Computed values

compound, space group, method, net magnetic moment per f.u. [μ_B]
NaCd(CO3)2, #15, r²SCAN, 1.0